Computed values

formula & symmetry & theory & remark & ΔE‡_diss(N2*, r²SCAN) [eV] \\
\hline
trigonal Li24CuZn7P4(0001) & P3m1 & r²SCAN & on the second side of (0001), next to Li and Zn & 0.82 \\